DFT results

Calculations on Sc substituting for Ti (12-fold site) in TiW [R3] (1 in 16) with r2SCAN yield a N(E) within ~0.4 eV of EF of 0.938 states/eV per atom.
Calculations on C26H38N6S2 [P-1] with r2SCAN+rVV10 shifted to the HSE06 gap yield a n(0) of 1.74, an electronic part of the relative permittivity (εel) of 3.03, a refractive index at 589 nm of 1.78, a long-wavelength birefringence of 0.189, an optical anisotropy Δn (589 nm) of 0.212 and a constringence of 30.
With r2SCAN+rVV10, we obtain for SnBi6Sb2Se [R3m] a compression modulus of 36 GPa.
Calculations on okayamalite (Ca2SiB2O7) with r2SCAN shifted to the HSE06 gap yield a refractive index for 589 nm light polarised normal to the c axis of 1.71 and an index of refraction for c-polarized light (589 nm) of 1.72.